Calculated properties

Ba3InSb3 (space group #62) by r2SCAN+rVV10 => band centre from the valence band top (filled shells, Sb 5s) -8.47 eV, electrons per atom (filled shells, Sb 5p) 4.5, band centre from the valence band top (filled shells, Sb 5p) -1.44 eV
CsTlZn2Cl8 (space group R-3) by r2SCAN+rVV10 => band centre from the valence band top (filled shells, Zn 3d) -5.34 eV, electrons per atom (filled shells, Cl 3p) 5.6, band centre from the valence band top (filled shells, Cl 3p) -1.82 eV
BaAl2Te4 (space group #66) by r2SCAN+rVV10 => band centre from the valence band top (filled shells, Te 5p) -1.65 eV
K3ScNp2Te6 (space group #12) by r2SCAN+rVV10 => band centre from the valence band top (filled shells, Np 5f) -0.55 eV, electrons per atom (filled shells, Te 5s) 1.7, band centre from the valence band top (filled shells, Te 5s) -10.57 eV, electrons per atom (filled shells, Te 5p) 4.8, band centre from the valence band top (filled shells, Te 5p) -2.17 eV
Ga2TeS2 (space group #109) by r2SCAN+rVV10 => band centre from the valence band top (filled shells, Te 5p) -1.41 eV, electrons per atom (filled shells, S 3p) 4.5, band centre from the valence band top (filled shells, S 3p) -3.03 eV
RbCeCuSe3 (space group #63) by r2SCAN+rVV10 => band centre from the valence band top (filled shells, Cu 3d) -1.73 eV, electrons per atom (filled shells, Se 4p) 4.7, band centre from the valence band top (filled shells, Se 4p) -2.10 eV
K2SeI2Br4 (space group #87) by r2SCAN+rVV10 => band centre from the valence band top (filled shells, Br 4p) -1.42 eV
InIrSe3 (space group #148) by r²SCAN => band centre from the valence band top (filled shells, Se 4p) -3.46 eV
RbAgCeBr6 (space group #163) by r2SCAN+rVV10 => band centre from the valence band top (filled shells, Ce 4f) -1.31 eV, electrons per atom (filled shells, Br 4p) 5.4, band centre from the valence band top (filled shells, Br 4p) -1.91 eV
BaPaS3 (space group #62) by r2SCAN+rVV10 => band centre from the valence band top (filled shells, S 3p) -3.47 eV
AgPbZnCl5 (space group #15) by r2SCAN+rVV10 => band centre from the valence band top (filled shells, Zn 3d) -5.62 eV, electrons per atom (filled shells, Cl 3p) 5.6, band centre from the valence band top (filled shells, Cl 3p) -2.19 eV
TlCo2Br6 (space group #15) by r2SCAN+U+rVV10 => band centre from the valence band top (filled shells, Br 4p) -2.45 eV
Cs2Ge3I8 (space group #12) by r2SCAN+rVV10 => band centre from the valence band top (filled shells, I 5p) -1.61 eV
Cs2Th2SnTe6 (space group C2/m) by r2SCAN+rVV10 => band centre from the valence band top (filled shells, Sn 5s) -5.19 eV, electrons per atom (filled shells, Sn 5p) 1.8, electrons per atom (filled shells, Te 5s) 1.7, band centre from the valence band top (filled shells, Te 5s) -10.18 eV, electrons per atom (filled shells, Te 5p) 4.6, band centre from the valence band top (filled shells, Te 5p) -1.63 eV
AuSn2SeS3 (space group #166) by r2SCAN+rVV10 => band centre from the valence band top (filled shells, Se 4p) -2.69 eV, electrons per atom (filled shells, S 3p) 4.6, band centre from the valence band top (filled shells, S 3p) -3.60 eV
KLi2NpBr6 (space group #146) by r2SCAN+U => band centre from the valence band top (filled shells, Br 4p) -2.30 eV